At the r²SCAN level, Ti8C2N3 (C2/m) shows a resistivity times mean free path along worst axis of 22.7 ×10⁻¹⁶ Ω m².

At the r²SCAN level, Ni7P3 (R-3) shows a resistivity times mean free path along worst axis of 20.6 ×10⁻¹⁶ Ω m².

At the r²SCAN level, Ir2Mg3Sr (P6/mmm) shows a resistivity times mean free path along worst axis of 39.8 ×10⁻¹⁶ Ω m².

At the r²SCAN level, La8PdAl2 (C2/m) shows a resistivity times mean free path along worst axis of 33.9 ×10⁻¹⁶ Ω m².

According to r²SCAN, La2Pt3Cu (Fmmm) has a resistivity times mean free path along worst axis of 25.4 ×10⁻¹⁶ Ω m².

According to r²SCAN, Ba2Pd4AlSn (P-3m1) has a resistivity times mean free path along worst axis of 173 ×10⁻¹⁶ Ω m².

According to r²SCAN, CoZrMg2 (P4mm) has a resistivity times mean free path along worst axis of 31.8 ×10⁻¹⁶ Ω m².

At the r²SCAN level, Au2FeSc3 (P4/mmm) shows a resistivity times mean free path along worst axis of 53.5 ×10⁻¹⁶ Ω m².

At the r²SCAN level, La5Al2Sb (I4/mcm) shows a resistivity times mean free path along worst axis of 44.4 ×10⁻¹⁶ Ω m² and a spin polarisation of current of 2 %.

According to r²SCAN, In2Cu2Mg (P-3m1) has a resistivity times mean free path along worst axis of 18.5 ×10⁻¹⁶ Ω m².

At the r²SCAN level, Ga2MnHf (P4/mmm) shows a resistivity times mean free path along worst axis of 22.0 ×10⁻¹⁶ Ω m².

According to r²SCAN, SnCuSbS4 (Imma) has a resistivity times mean free path along worst axis of 88.1 ×10⁻¹⁶ Ω m².

At the r²SCAN level, AlMoTi6 (R-3m) shows a resistivity times mean free path along worst axis of 34.6 ×10⁻¹⁶ Ω m².

At the r²SCAN level, Sn4Au3AgLa2 (P-4m2) shows a resistivity times mean free path along worst axis of 29.8 ×10⁻¹⁶ Ω m².

At the r²SCAN level, Ga6PdRhBa2 (R-3m) shows a resistivity times mean free path along worst axis of 33.3 ×10⁻¹⁶ Ω m².

At the r²SCAN level, HfTa2Ru3 (P4/mmm) shows a resistivity times mean free path along worst axis of 13.5 ×10⁻¹⁶ Ω m² and a spin polarisation of current of 17 %.